DFT results

Nb-Mo-Co compound Nb5Mo4Co (space group P4/mmm) | r²SCAN | net magnetic moment μ 0.1 Bohr magnetons per atom
ytterbium yttrium iodide YbYI5 (space group P21/c) | r²SCAN+rVV10 | net magnetic moment μ 0.0 Bohr magnetons per atom
Hf2VS2Se4 (space group Cm), +2% (001) biaxial strain, out-of-plane dimension fixed | r²SCAN+D3(BJ) | net magnetic moment μ 0.1 Bohr magnetons per atom
orthorhombic YMnO3 (space group Pnma) | r²SCAN+U | net magnetic moment μ 0.8 Bohr magnetons per atom; vs measured: YMnO3 (hexagonal, P63cm): saturation moment per atom = 0.04 μB (in a saturating field, average per Mn over oxygen-deficient strained film on Al2O3 with coexisting ferromagnetic and antiferromagnetic regions, SQUID magnetometry)
manganese carbide Mn3C (space group Pnma) | r²SCAN | net magnetic moment μ 0.7 Bohr magnetons per atom
lithium neptunium bromide LiNpBr5 (space group C2/c) | r²SCAN+rVV10 | net magnetic moment μ 0.0 Bohr magnetons per atom
La16Bi16O47S (space group P1) | B3LYP | net magnetic moment μ 0.0 Bohr magnetons per atom
gallium chromium telluride GaCr2Te4 (space group Fd-3m) | r²SCAN+rVV10 | net magnetic moment μ 1.0 Bohr magnetons per atom
strontium lanthanum telluride SrLa3Te4 (space group Cmmm) | GGA-PBEsol | net magnetic moment μ 0.0 Bohr magnetons per atom
Ni-Au compound NiAu2 (space group C2/m) | HSE | net magnetic moment μ 0.3 Bohr magnetons per atom
Ag2HgGeTe2Se2 (space group C2) | HSE06+D3 | net magnetic moment μ 0.0 Bohr magnetons per atom
yttrium vanadium oxide YV2O6 (space group P-31m) | r²SCAN | net magnetic moment μ 0.1 Bohr magnetons per atom
CuAl2-type Mo2B | r²SCAN | net magnetic moment μ 0.0 Bohr magnetons per atom
Cs4Ga3BTe8 (space group Cc) | r²SCAN+rVV10 | net magnetic moment μ 0.0 Bohr magnetons per atom
Sc-Zn compound Sc3Zn (space group P63/mmc) | r²SCAN | net magnetic moment μ 0.0 Bohr magnetons per atom
CuAu-I-type GaSb0.5As0.5 | r²SCAN | net magnetic moment μ 0.0 Bohr magnetons per atom
Ba2MnP2O8 (space group C2/m), (001)-plane biaxial strain: +1.6% | GGA-PBEsol | net magnetic moment μ 0.4 Bohr magnetons per atom
α-Y | r²SCAN | net magnetic moment μ 0.7 Bohr magnetons per atom
ZnAlSbTe (space group R3m) | r²SCAN | net magnetic moment μ 0.0 Bohr magnetons per atom
barium silver nickel fluoride Ba2AgNi3F12 (space group C2/m) | r²SCAN+U | net magnetic moment μ 0.1 Bohr magnetons per atom
Mn-Fe-Co-Pt compound MnFeCo2Pt6 (space group P21/m) | HISS (remark: not the ground state) | net magnetic moment μ 1.5 Bohr magnetons per atom
PaI3Br (space group C2/m) | r²SCAN+rVV10 | net magnetic moment μ 0.0 Bohr magnetons per atom
indium titanium ruthenium oxide InTi2RuO5 (space group P21/c) | r²SCAN+U | net magnetic moment μ 0.0 Bohr magnetons per atom
molybdenum boride Mo2B3 (space group Cmcm) | r²SCAN | net magnetic moment μ 0.0 Bohr magnetons per atom
magnesium telluride MgTe (space group F-43m) | HSE06+D3 | net magnetic moment μ 0.0 Bohr magnetons per atom
CaZr2N3 (space group P-3m1) | r²SCAN | net magnetic moment μ 0.0 Bohr magnetons per atom
C4H12CuN10O2 (space group P21/c) | r²SCAN+rVV10 | net magnetic moment μ 0.0 Bohr magnetons per atom
NiCoSeS3 (space group P21) | r²SCAN | net magnetic moment μ 0.2 Bohr magnetons per atom
thallium platinum oxide Tl2Pt2O7 (space group Fd-3m) | r²SCAN | net magnetic moment μ 0.0 Bohr magnetons per atom
Ta-V compound Ta3V (space group R-3m) | r²SCAN | net magnetic moment μ 0.0 Bohr magnetons per atom
strontium ruthenium oxide Sr2Ru2O7 (space group Fd-3m) | r²SCAN | net magnetic moment μ 0.0 Bohr magnetons per atom
copper cadmium fluoride CuCdF6 (space group R-3) | r²SCAN | net magnetic moment μ 0.1 Bohr magnetons per atom